r2SCAN run on Mg6In2N [P4/mmm] finished: unit-cell volume = 170.5 Å³, number of formula units Z = 1
HSE06 run on NiLa2Te [R-3m, rhombohedral] finished: unit cell volume (hexagonal axes, 12 atoms) = 356.6 Å³, volume per atom = 29.72 Å³
PBEsol run on Zn2MgSe3 [P3m1, trigonal] finished: unit-cell volume (Z = 1) = 141.8 Å³, volume per atom = 23.63 Å³
r2SCAN run on Ti3Po2O10 [P1, triclinic] finished: unit-cell volume (15 atoms) = 185.2 Å³
r2SCAN run on AuCsCl2 [I4/mcm, tetragonal] finished: unit-cell volume = 553.4 Å³, number of atoms in the cell = 16
HSE06 run on PbSrN2 [I-42d, tetragonal] finished: unit-cell volume (16 atoms) = 293.7 Å³
PBEsol run on pyrite-type platinum diarsenide finished: unit cell volume (12 atoms) = 213.9 Å³
PBEsol run on ZnRh3La2 [P6_3/mmc, hexagonal] finished: unit cell volume (12 atoms) = 220.1 Å³
r2SCAN run on Hf3ScKN5 [R3m, rhombohedral] finished: unit cell volume (hexagonal axes) = 386.1 Å³, number of formula units Z = 3, volume per atom = 12.87 Å³
r2SCAN run on Ti3MoCu3 [R3m] finished: unit cell volume (hexagonal axes) = 308.8 Å³, number of formula units Z = 3
optB88-vdW run on bcc Fe [Im-3m] finished: cell volume V (2 atoms) = 22.43 Å³
PBE run on tetragonal lead titanate [P4mm, tetragonal] finished: unit cell volume (5 atoms) = 70.27 Å³, volume per atom = 14.05 Å³
r2SCAN run on In3Cu5O4 [C2] finished: unit cell volume = 397.3 Å³, number of formula units Z = 2
r2SCAN run on NiNbTi [Ima2, orthorhombic] finished: unit cell volume = 180.6 Å³, number of atoms in the cell = 12
r2SCANh run on Be2CaAs2 [P-3m1, trigonal] finished: unit-cell volume = 88.10 Å³, number of formula units Z = 1
r2SCAN run on GaNa5Ge2 [P2_1/m, monoclinic] finished: unit cell volume (Z = 2) = 420.6 Å³